Calculated properties

Q: What does SevenNet-l3i5+D3(BJ) (machine-learned potential) give for trigonal Nb₂Se₆Sr (space group P-31m)?
A: The cell volume V (Z = 1) is 238.4 Å³.

Task: estimate the DFT (PBEsol) result for tetragonal Pd₅Zr₃ (space group P4/mmm).
Answer: cell volume V 137.1 Å³, number of atoms in the cell 8 and volume per atom 17.13 Å³

Task: estimate the r²SCAN+rVV10 result for AuTaWTe5 (space group P2/c).
Answer: cell volume V (64 atoms) 1710 Å³

Task: estimate the DFT (r2SCAN) result for monoclinic ordered CaSn₂Se₁.₅S₁.₅ (space group P2/m).
Answer: cell volume V 311.0 Å³ and number of atoms in the cell 12

Task: estimate the DFT (r2SCAN) result for ReRhSi (space group Pnma).
Answer: cell volume V (12 atoms) 161.3 Å³ and volume per atom 13.44 Å³

Q: What does DFT (r2SCAN) give for orthorhombic S₄SnSr₃ (space group Cmc2₁)?
A: The cell volume V (Z = 4) is 879.0 Å³.

Task: estimate the DFT (r2SCAN) result for orthorhombic Cs₂O₃Sn (space group Cmcm).
Answer: cell volume V 512.9 Å³ and number of formula units Z 4

Q: What does DFT (r2SCAN) give for rhombohedral AlAs₄In₄Sb (space group R3m)?
A: The cell volume V (hexagonal axes) is 859.6 Å³, the number of formula units Z is 3 and the volume per atom is 28.65 Å³.

Q: What does DFT (PBEsol) give for cubic AsNSi (space group P2₁3)?
A: The cell volume V (12 atoms) is 143.8 Å³.

Q: What does DFT (r2SCAN) give for tetragonal Nb₄PdTa₅ (space group P4/mmm)?
A: The cell volume V (10 atoms) is 176.9 Å³ and the volume per atom is 17.69 Å³.

Task: estimate the DFT (r2SCAN) result for SmGdCrNiSi4 (space group Pmmn).
Answer: cell volume V (Z = 2) 277.0 Å³

Task: estimate the GFN1-xTB (tight binding) result for CSi3 (space group P3m1).
Answer: cell volume V (Z = 1) 65.13 Å³